At the GGA-PBEsol level, monoclinic Cd2KLi2O4Rb [Cm, No. 8] shows an average electron effective mass of 0.28 m_0.

According to r²SCAN+U, Mn3Cr2Si3O12 [Ia-3d] has an average electron effective mass of 12.00 m_0.

At the r²SCAN+rVV10 level, C6H4Cl2CoN2 [Pnma] shows an average electron effective mass of 21.00 m_0.

According to HSE, orthorhombic Al5As3Se3 [Pmm2, No. 25] (pressure: 1.5 GPa) (remark: doubtful) has an average electron effective mass of 0.32 m_0.

According to r²SCAN, triclinic Ga2MgO3Se [P1, No. 1] has an average electron effective mass of 0.27 m_0.

At the r²SCAN level, tetragonal BiCu2LaO2S2 [P4mm, No. 99] shows an average electron effective mass of 0.31 m_0.

According to GFN1-xTB (tight binding), PbSi4C5 [Imm2] has an average electron effective mass of 0.37 m_0.

When unstrained TiO2 (anatase, I41/amd) is measured, the electron mass is 1 m_e (approximate). According to GFN1-xTB (tight binding), brookite TiO2 [Pbca] (+4.5% shear strain between [010] and [001]) (remark: doubtful) has an average electron effective mass of 2.79 m_0.

According to r²SCAN+U, tetragonal Ac2CrO6Zn [P4/mmm, No. 123] has an average electron effective mass of 3.50 m_0.

According to r²SCAN, Sr3TiGe2O9 [P-3m1] has an average electron effective mass of 0.89 m_0.

At the r²SCAN level, Pr2(I2O6)(IO3)4 [P21/c] shows an average electron effective mass of 2.80 m_0.

At the r²SCAN level, LiNbO3-type zinc metagermanate [R3c, No. 161] shows an average electron effective mass of 0.26 m_0.

According to r²SCAN+rVV10, C10H10S8 [P-1] has an average electron effective mass of 8.90 m_0.

At the r²SCAN+rVV10 level, rhombohedral Cl8Cs6Sr [R-3, No. 148] shows an average electron effective mass of 0.50 m_0.

At the vdW-DF3-opt1 level, Al3As2Sb [Imm2] shows an average electron effective mass of 0.33 m_0.

At the LDA level, tetragonal C4Cu2KRb [P-4m2, No. 115] (superlattice period 1 + 1) (remark: doubtful: it relaxed to a cell whose proportions differ from the given one's by over 8%) shows an average electron effective mass of 0.37 m_0.

At the LDA level, Cs2GeCl4Br2 [I4/mmm] shows an average electron effective mass of 0.46 m_0.

At the r²SCAN+D3(BJ) level, monoclinic Ge2H4O2SSe [Pc, No. 7] (pressure: 3 GPa) (remark: doubtful: the result may have an error that comes from the set-up or the analysis) shows an average electron effective mass of 0.85 m_0.

At the r²SCAN+rVV10 level, Cs2CaBr4 [I4/mmm] shows an average electron effective mass of 0.39 m_0.

At the GGA-PBEsol level, orthorhombic AsGaIn4P4 [Imm2, No. 44] shows an average electron effective mass of 0.04 m_0.

At the r²SCAN level, cubic zinc hexafluorostannate (ZnSnF6) [Fm-3m, No. 225] shows an average electron effective mass of 0.47 m_0.

At the r²SCAN+rVV10 level, triclinic C13H10ClFO3S2 [P-1, No. 2] shows an average electron effective mass of 4.70 m_0.

At the r²SCAN level, monoclinic EuGa2O12Se4 [P2/m, No. 10] shows an average electron effective mass of 0.66 m_0.

At the r²SCAN level, monoclinic NbRu2Sb2V [Pm, No. 6] shows an average electron effective mass of 0.49 m_0.

According to r²SCAN+rVV10, orthorhombic MgP2Sr2 [Cmc21, No. 36] has an average electron effective mass of 0.41 m_0.

At the r²SCAN level, monoclinic CuO12Pu3Tl2 [C2/m, No. 12] shows an average electron effective mass of 4.00 m_0.

At the GGA-PBEsol level, orthorhombic O4S3Y4 [Amm2, No. 38] shows an average electron effective mass of 0.33 m_0.

At the r²SCAN+U+rVV10 level, monoclinic MnBr2·4H2O [P21/c, No. 14] shows an average electron effective mass of 0.38 m_0.

According to r²SCAN, orthorhombic As2BaCdSr [Cmc21, No. 36] has an average electron effective mass of 0.15 m_0.

According to HSE, monoclinic HfLi2MgSe4 [P2/m, No. 10] has an average electron effective mass of 0.42 m_0.

At the r²SCAN+rVV10 level, K3Au3As2 [R-3m] shows an average electron effective mass of 0.24 m_0.

At the r²SCAN level, monoclinic AlCa2O6Ta [C2/m, No. 12] shows an average electron effective mass of 1.20 m_0.